Computed values

Q: What does r²SCAN give for tetragonal ZrZnIn2 (P4/mmm)?
A: The reflectance at 450 nm is 61 %, the reflectance at 550 nm is 57 %, the reflectance at 633 nm is 56 % and the reflectance at 650 nm is 55 %.

Task: estimate the r²SCAN result for tetragonal TiNi15Si4 (P4/mmm).
Answer: Re(ε) at 633 nm -11 and imaginary permittivity ε″ at 633 nm 33

Q: What does HSE12 give for rhombohedral Ta2Co3Cu (R-3m) (+6.75% [0001]/[1-100] shear strain)?
A: The softest optical mode frequency at q = 0 (negative if unstable) is 52.02 cm^-1.

Q: What does r²SCAN give for rhombohedral Pa2PuO7 (R-3m)?
A: The largest spin magnetic moment in an atom-centered sphere is 3.57 Bohr magnetons.

Task: estimate the r2SCAN+rVV10 result for monoclinic Rb3Tl4Cl8 (C2/m).
Answer: band center ε_3p − E_VBM of occupied Cl states -2.43 eV

Q: What does GGA-PBEsol give for a (100)-oriented film of SrPtAuSn2 (film thickness ~9 Å, plane indexed on the ordered lattice, Ge replacing the outermost Sn atoms)?
A: The average nearest-neighbour interatomic distance is 2.717 angstrom, the distance between the outermost atomic planes is 7.289 angstrom and the nearest-neighbour distance from a substitution site to the rest of the slab is 2.444 angstrom.

Q: What does SCAN+rVV10 give for hexagonal CsSrSb (P6_3/mmc)?
A: The hole eff. mass (directional harmonic avg.) is 0.177 m_0.

Task: estimate the GGA-PBEsol result for rhombohedral BaNiF6 (R-3m) (uniaxially strained by +2% along [1-100]) (remark: without LO-TO splitting).
Answer: maximum zone-center phonon frequency (no LO-TO splitting) 615 cm^-1

Q: What does r²SCAN give for tetragonal Y4Pt3Ga16 (P4/mmm)?
A: The Bader volume averaged over Y sites is 15.4 Å^3, the Bader volume averaged over Pt sites is 23.4 Å^3 and the Bader volume averaged over Ga sites is 18.0 Å^3.

Task: estimate the PET-OMat-S (machine-learned potential) result for Zn2AgB (R3m).
Answer: stiffness matrix element C44 31.90 GPa, ν (Hill average) 0.406, longitudinal sound velocity vl (polycrystalline) 3.914 km s⁻¹, vt (polycrystal) 1.559 km s⁻¹ and Debye temperature (elastic) 219.5 K

Task: estimate the r²SCAN result for monoclinic Ti4CoSe8 (C2/m).
Answer: V/N 20 Å³ per atom

Q: What does GGA-PBEsol give for tetragonal Cu3AuZn4 (P4/mmm)?
A: The softest optical mode frequency at q = 0 (negative if unstable) is 63.64 cm^-1.